Computed values

Compound  Theory  Remark  Result
bilayer with W<sub>0.75</sub>Mo<sub>0.25</sub>Se<sub>2</sub> on top of PtTeS  r²SCAN+rVV10 with HSE06 band edges  unreliable, as it has next to no gap  conduction band offset E<sub>c</sub>(W0.75Mo0.25Se2) − E<sub>c</sub>(PtTeS) 1.50 eV
PtSSe on PtSe2  r²SCAN+rVV10 with HSE06 band edges  -  conduction band offset E<sub>c</sub>(PtSSe) − E<sub>c</sub>(PtSe<sub>2</sub>) 0.207 eV
MgPSe3 on MgAl2S4  r²SCAN+rVV10 with HSE06 band edges  -  conduction band offset E<sub>c</sub>(MgPSe<sub>3</sub>) − E<sub>c</sub>(MgAl<sub>2</sub>S<sub>4</sub>) -0.614 eV
bilayer with MgBr<sub>2</sub> on top of BiClTe  r²SCAN+rVV10 with HSE06 band edges  -  conduction band offset E<sub>c</sub>(MgBr<sub>2</sub>) − E<sub>c</sub>(BiClTe) 2.25 eV
bilayer with phosphorene on top of WSi<sub>2</sub>N<sub>4</sub>  r²SCAN+rVV10 with HSE06 band edges  -  conduction band offset E<sub>c</sub>(phosphorene) − E<sub>c</sub>(WSi<sub>2</sub>N<sub>4</sub>) -0.858 eV
bilayer with MgI<sub>2</sub> on top of CdI<sub>2</sub>  r²SCAN+rVV10 with HSE06 band edges  -  conduction band offset E<sub>c</sub>(MgI<sub>2</sub>) − E<sub>c</sub>(CdI<sub>2</sub>) 1.04 eV
HfSSe on ZrSe2  r²SCAN+rVV10 with HSE06 band edges  -  conduction band offset E<sub>c</sub>(HfSSe) − E<sub>c</sub>(ZrSe<sub>2</sub>) 0.116 eV
WSi2N4 on GeSe  r²SCAN+rVV10 with HSE06 band edges  -  conduction band offset E<sub>c</sub>(WSi<sub>2</sub>N<sub>4</sub>) − E<sub>c</sub>(GeSe) 0.156 eV